Compound  Space group  System  Theory  Lowest optical-branch frequency at the BZ center (negative for an imaginary mode) [1/cm]
TiNi3  Pm-3m  on the lattice of TiRh3  r2SCAN  123.6
Pb2SeTe  R-3m  +3% biaxial strain in the (0001) plane  GFN1-xTB (tight binding)  -75.24
Hg2Ga2S3Te  Pm  -  PET-OMat-S (machine-learned potential)  -36.05
Ge3SeTe2  P3m1, No. 156  +2.4% biaxial strain parallel to (0001)  PBEsol  12.96
Ti2VSi2Ge  Cmmm, No. 65  -  PET-MAD-S 1.6 (machine-learned potential)  32.34
BaMgAsBr  P4/nmm, No. 129  -  LDA  51.07
Mn2SnS4  Cmmm, No. 65  shear strain of +1.5% between the [010] and [100] directions  r2SCAN  74.65
Te  P3_121, No. 152  -  r2SCAN  81.51
MoZr3STe7  P3m1, No. 156  -  rVV10  16.81
SnTiO3  P2_1/m, No. 11  -  PET-MAD-S 1.6 (machine-learned potential)  53.85
Mg2ScSn  P4/mmm  +1.2% biaxial strain in the (001) plane  r2SCAN  142.1
hcp Al  P6_3/mmc, No. 194  ε_[0001] = +0.8%, uniaxial  SevenNet-0 (machine-learned potential)  121.3
Pb2Hg2ZnS5  I-4m2  -  MACE-MPA-0 (machine-learned potential)  -36.84
BaAu2In2  I4/mmm  -  HSE06  49.39
Na4RaP2  R-3m, No. 166  ε_[1-100] = -3%, uniaxial  HSE06  53.50
Ga4AsBi3  I-42m, No. 121  lattice parameters set to Ga4AsSb3 values  PBEsol  21.70